DFT results

compound & space group & method & result \\
\hline
trigonal AuCu$_5$Cl$_6$ & P3m1 & SevenNet-0 (machine-learned potential) & unit cell volume 248.6 Å³; number of atoms in the cell 12 \\
rutile germanium dioxide & - & PET-OMat-S (machine-learned potential) & unit cell volume (6 atoms) 58.56 Å³ \\
zinc-blende lithium bromide & - & rSCAN & unit cell volume (Z = 4) 201.1 Å³ \\
tetragonal CuAgHgSiTe$_4$ & I-4 & r²SCAN & unit cell volume (16 atoms) 475.4 Å³ \\